First-principles data

Within r2SCAN+rVV10, orthorhombic palladium dioxide [Pbcn] is found to have an energy of formation of -0.5 eV/atom.